Formula, Symmetry, Functional, Result
C3H3InO6, P63, r2SCAN + spin-orbit coupling, SOC-induced valence-band spin splitting 0.00 meV; spin splitting of the conduction band 0.00 meV
BaAg2ZnIn, Imm2, r2SCAN, principal EFG component Vzz at the Ba site -2.01 ×10²¹ V/m²; quadrupole asymmetry parameter for barium 0.41; magnitude of the Ba quadrupole coupling constant 11.5 MHz; highest nuclear quadrupole resonance frequency of barium 5.90 MHz; principal EFG component Vzz at the Zn site 3.23 ×10²¹ V/m²; quadrupole asymmetry parameter for zinc 0.12